Calculated properties

Compound & Space group & Case & Method & Remark & Result & experiment \\
\hline
trigonal Al1 C1 Ti1 W1 & P$\bar{3}$m1 & - & optB88-vdW & doubtful: it includes the strain energy of another functional's geometry & formation energy -0.43 eV/atom & - \\
ScAgPo2 & P3m1 & - & HSE & - & calculated band gap 0.99 eV & - \\
monoclinic Fe1 O7 P2 Sr1 & P2$_1$/c & at 600 K & r²SCAN+U & - & lattice thermal conductivity within one 100 nm grain (a) 1.4 W/(m K); lattice thermal conductivity within one 100 nm grain (b) 1.4 W/(m K); lattice thermal conductivity within one 100 nm grain (c) 1.1 W/(m K) & - \\
orthorhombic Ga1 Ir1 Pt1 Zn1 & Pmmm & - & r²SCAN & - & interband ε2 (0.5 eV) 46; interband ε2 (0.75 eV) 27; interband ε2 (1 eV) 17; interband ε2 (1.25 eV) 17; interband ε2 (1.5 eV) 19; interband ε2 (2 eV) 16 & - \\
triclinic In2 S6 Ti3 & P$\bar{1}$ & - & r²SCAN & - & formation energy -1.26 eV/atom & - \\
trigonal Be2 H8 Na1 Pu1 & P$\bar{3}$ & - & r²SCAN & - & permittivity at 633 nm (ε1) 3.8; permittivity at 633 nm (ε2) 0.64 & - \\
tetragonal Ge1 Mg1 N2(1 1 0) surface & I$\bar{4}$2d & 6.6 Å film & rev-vdW-DF2 & - & surface electron affinity 3.77 eV & - \\
rhombohedral Mg1 O6 Sc2 Zr1 & R3 & - & HSE & - & calculated least direct gap 6.22 eV; calculated band gap with spin-orbit coupling 6.13 eV & - \\
Yb2Ru3Ga10 & P4/mbm & - & r²SCAN & - & mean Bader basin volume (Yb) 14.9 Å³; mean Bader basin volume (Ru) 19.0 Å³; mean Bader basin volume (Ga) 16.0 Å³ & - \\
cubic C1 In1 Lu3 & Pm$\bar{3}$m & +1.6% biaxial strain in the (110) plane & PET-OMat-S (machine-learned potential) & - & volume 22.4 Å³/atom & - \\
tetragonal Bi1 Rb1 Sr1 & P4/nmm & - & GGA-PBEsol & doubtful & hole mass (harmonic mean over directions) 0.980 m_e & - \\
rhombohedral Ge5 Pb2 Si3 & R3m & - & GGA-PBEsol & - & lowest optical phonon at the zone centre (negative if imaginary) 24.07 cm⁻¹ & - \\
Y2S & R-3m & - & r²SCAN & - & volume 26.0 Å³/atom & - \\
Ba2Au3AlGe4 & P-4m2 & - & r²SCAN & - & states at the Fermi level per eV per atom of its element (Ba 5d) 0.33; states at the Fermi level per eV per atom of its element (Au 5d) 0.12; states at the Fermi level per eV per atom of its element (Al 3p) 0.13; states at the Fermi level per eV per atom of its element (Ge 4s) 0.039; states at the Fermi level per eV per atom of its element (Ge 4p) 0.43 & - \\
monoclinic Nb1 Ru2 Sb2 Ta1 & Pm & - & r²SCAN & - & energy above hull 0.0 meV/atom; cohesive energy 5.84 eV/atom; density 10.23 g/cm³; formation energy with spin-orbit coupling -0.495 eV/atom & - \\
orthorhombic Cu1 O2 & Pbca & double counting: following, bands: pbesol, kelvin: 600 & PBEsol+DMFT at 600 K, paramagnetic & - & paramagnet's largest lasting local moment along one axis by DMFT 0.88 μB; largest instantaneous local moment along one axis by DMFT 0.95 μB & - \\
triclinic Cu7 P16 Tl1 & P1 & gap: HSE06, wavelength: 589, thickness: 500 & r²SCAN with independent particles and HSE06's gap, where absorption reaches 1 per μm & by direct transitions alone, 0.55 eV above the indirect gap & photon energy at which absorption reaches 1 per μm 1.12 eV & - \\
tetragonal La6 Mn1 N2 Zn1 & I4/mmm & -2.4% biaxial strain in the (110) plane & GGA-PBEsol & - & volume 22.5 Å³/atom & - \\
orthorhombic Ba1 In4 Ru1 & Pmma & - & r²SCAN & - & volume 25.9 Å³/atom & - \\
Ag(100) on a SiC$_2$N$_4$(100) substrate & - & - & r²SCAN+rVV10 & this method failed a lab check: work of separation & work of separation 1.01 J/m² & - \\
rhombohedral Cd1 Hg2 Se5 Zn2 & R3m & - & r²SCAN & - & formation energy -0.56 eV/atom & - \\
orthorhombic Nb2 S1 Se1 & Pmm2 & 1 + 1 superlattice & WC & - & density of states within about 0.4 eV of the Fermi level 0.619 states/eV per atom & - \\
defect chalcopyrite CdAl2S4 & I-4 & - & r²SCAN & - & isochoric specific heat at 298 K 0.509 J/(g K) & - \\
NH4H2PO4 & P212121 & - & r²SCAN+rVV10 & - & calculated band gap 5.86 eV & NH4H2PO4 (I-42d): optical gap = 6.8 eV (approximate one-photon absorption edge) \\